DFT results

TiSi3TaC5 (space group P3m1, trigonal) by MACE-MPA-0 (machine-learned potential) → cell volume V 117.9 Å³, number of formula units Z 1
Li2AgAl (space group Fm-3m, cubic) by PBEsol → unit cell volume 235.6 Å³, number of formula units Z 4
Mg2Y3Al (space group P-3m1, trigonal) by r²SCAN → cell volume (6 atoms) 156.0 Å³
MgSiAs2 (space group P3m1) by PBE → unit-cell volume (Z = 1) 99.12 Å³, volume per atom 24.78 Å³
MgY2Ni9 (space group R3m, rhombohedral) by PBEsol → unit cell volume (hexagonal axes, Z = 3) 480.4 Å³
Bi3O4I (space group P4/mmm, tetragonal) by MACE-MPA-0 (machine-learned potential) → volume of the unit cell 160.1 Å³, number of formula units Z 1
LaPa4 (space group P4/nmm, tetragonal) by r²SCAN → unit cell volume (Z = 2) 267.0 Å³
NiCo3 (space group Pm-3m) by EAM (force field) → cell volume V (Z = 1) 44.38 Å³
double perovskite lanthanum magnesium titanate by B3LYP → cell volume (Z = 2) 250.6 Å³
Ta2Nb4FeIr (space group Pm, monoclinic) by PBEsol → unit cell volume (8 atoms) 130.4 Å³
half-Heusler LiMgAs by r²SCAN → conventional cell volume (Z = 4) 234.8 Å³
C22F14 (perfluoropentacene) (space group C2/m, monoclinic) by LDA → volume of the conventional unit cell (Z = 2) 816.2 Å³
HgBe3STe3 (space group Amm2) by PBEsol → cell volume 363.1 Å³, number of formula units Z 2, volume per atom 22.70 Å³
TiSn2O6 (space group C2, monoclinic) by rigid-ion Morse (force field) → cell volume (18 atoms) 226.7 Å³, volume per atom 12.60 Å³
Ti2W2Ru6CoNi5 (space group I-42m, tetragonal) by PBEsol → conventional cell volume (32 atoms) 403.8 Å³
Sc2TiInO (space group P4/mmm, tetragonal) by r²SCAN → unit cell volume (Z = 1) 83.57 Å³, volume per atom 16.71 Å³